We ran PBEsol on TaNbC2 (space group P4/mmm) and found that its unit-cell volume is 43.90 Å³ and its number of formula units Z is 1.

When ScZrSiGeAs2 (space group Pmm2) is calculated with HSE12s, the unit cell volume (6 atoms) is 110.8 Å³ and the volume per atom is 18.47 Å³.

When ZrAu3 (space group Pmmn) is calculated with PBEsol, the unit-cell volume (8 atoms) is 142.2 Å³.

When Cd3MgZn2O6 (space group P31m) is calculated with WC, the unit-cell volume (Z = 1) is 167.2 Å³.

When WNbCSi (space group Pmm2) is calculated with PBEsol, the conventional cell volume is 53.52 Å³ and the number of atoms in the cell is 4.

When Rh6AsP3 (space group Fmm2) is calculated with PET-MAD-S 1.6 (machine-learned potential), the volume of the unit cell is 572.6 Å³ and the number of atoms in the cell is 40.

We ran r²SCAN on NaCaLaF6 (space group P3) and found that its unit cell volume (9 atoms) is 119.3 Å³.

We ran r²SCAN on Ge5C3 (space group I-42m) and found that its volume of the unit cell (Z = 2) is 228.3 Å³.

When Fr2KMnO4 (space group P21/m) is calculated with r²SCAN+U, the volume of the conventional unit cell (16 atoms) is 354.7 Å³ and the volume per atom is 22.17 Å³.

When Mo6B2Ge (space group P312) is calculated with PBEsol, the unit-cell volume (Z = 1) is 131.9 Å³.

We ran WC on Mg3ZnO4 (space group Pmmm) and found that its volume of the unit cell is 76.46 Å³ and its number of formula units Z is 1.

When Li2AuBi (space group Cmcm) is calculated with r²SCAN+rVV10, the unit cell volume (Z = 4) is 331.2 Å³.

When Mn4CuZnC2 (space group P-6m2) is calculated with r²SCAN, the unit cell volume is 88.96 Å³ and the number of formula units Z is 1.

We ran SevenNet-0 (machine-learned potential) on CdCu2SnTe3Se (space group Cm) and found that its volume of the conventional unit cell (Z = 2) is 474.6 Å³ and its volume per atom is 29.66 Å³.

When BaLaMgRuO6 (space group I-4) is calculated with r²SCAN, the volume of the unit cell is 253.2 Å³ and the number of formula units Z is 2.

When CdO (space group Fm-3m) is calculated with r²SCAN, the unit-cell volume is 104.2 Å³ and the number of atoms in the cell is 8.

We ran r²SCAN+D3(BJ)+SOC on Sc6Bi2SbSe3 (space group C2/m) and found that its unit cell volume is 547.0 Å³ and its number of formula units Z is 2.

When W2Ru3Ni (space group Cm) is calculated with HSE06, the conventional cell volume (12 atoms) is 165.4 Å³.

When NdIr2Si2 (space group I4/mmm) is calculated with r²SCAN, the conventional cell volume is 170.7 Å³ and the number of atoms in the cell is 10.

We ran r²SCAN on Ca4B6O13 (space group I-43m) and found that its unit cell volume (Z = 2) is 491.3 Å³ and its volume per atom is 10.68 Å³.

When BaAuIn3 (space group I4mm) is calculated with LDA, the unit cell volume is 261.3 Å³, the number of formula units Z is 2 and the volume per atom is 26.13 Å³.

We ran PBEsol on hcp Li (space group P63/mmc) (remark: doubtful) and found that its unit cell volume is 40.74 Å³ and its number of atoms in the cell is 2.

We ran AM05 on NaCl-type SrO and found that its conventional cell volume is 135.4 Å³ and its number of formula units Z is 4.

When ZnSe (space group P4/nmm) is calculated with r²SCAN+D3(BJ), the unit cell volume (4 atoms) is 88.16 Å³.

When HfWO4 (space group P4/mmm) is calculated with PBEsol, the cell volume (6 atoms) is 60.90 Å³.

We ran LDA on Ta4WN5 (space group P-6m2) and found that its unit cell volume (Z = 1) is 103.9 Å³.

We ran r²SCAN+rVV10 on Cu4Hg2SiGeS8 (space group Pm) and found that its unit cell volume is 308.7 Å³ and its number of atoms in the cell is 16.

We ran r²SCAN on NaNdP2S6 (space group P-1) and found that its cell volume V (Z = 2) is 473.2 Å³.

When hcp Cu (space group P63/mmc) is calculated with EAM (force field), the volume of the unit cell is 23.95 Å³ and the number of atoms in the cell is 2.

When TiVP2 (space group Imm2) is calculated with PBE, the conventional cell volume (Z = 2) is 115.8 Å³.

We ran rSCAN on rock salt ScN (space group Fm-3m) and found that its cell volume V (Z = 4) is 90.51 Å³.

When La2Ir5B4 (space group Fmmm) is calculated with r²SCAN, the conventional cell volume (Z = 4) is 637.1 Å³.